{"formula": "monoclinic GeV3OS4", "sg": "P2/m", "xc": "r2SCAN+rVV10", "volume per atom [Å^3/atom]": 16.6}
{"formula": "tetragonal Ra3Sn2O7", "sg": "I4/mmm", "xc": "DFT-r2SCAN", "volume per atom [Å^3/atom]": 16.3}
{"formula": "orthorhombic YVFe11", "sg": "Imm2", "xc": "DFT-r2SCAN", "volume per atom [Å^3/atom]": 13.3}
{"formula": "hexagonal AgTiS2", "sg": "P63/mmc", "xc": "DFT-PBEsol", "volume per atom [Å^3/atom]": 18.3}
{"formula": "C12H12N2Po2", "sg": "P-1", "xc": "HSE06+D3", "volume per atom [Å^3/atom]": 12.0}
{"formula": "MgNbZnNi", "sg": "F-43m", "xc": "LAK", "volume per atom [Å^3/atom]": 15.5}
{"formula": "tetragonal Ni6AlSi", "sg": "P4/mmm", "xc": "optB88-vdW", "volume per atom [Å^3/atom]": 11.0}
{"formula": "tetragonal LiCuIn2Se4", "sg": "I-4", "xc": "r2SCAN+rVV10", "volume per atom [Å^3/atom]": 24.9}
{"formula": "orthorhombic Cs2SeF2Br3Cl", "sg": "Fmm2", "xc": "DFT-PBEsol", "volume per atom [Å^3/atom]": 30.9}
{"formula": "monoclinic TlNbV2O8", "sg": "P21/m", "xc": "DFT-r2SCAN", "volume per atom [Å^3/atom]": 15.1}
{"formula": "cubic actinium oxyfluoride", "sg": "F-43m", "xc": "DFT-r2SCAN", "volume per atom [Å^3/atom]": 17.6}
{"formula": "orthorhombic K3AgSe4", "sg": "Immm", "xc": "r2SCAN+rVV10", "volume per atom [Å^3/atom]": 30.8}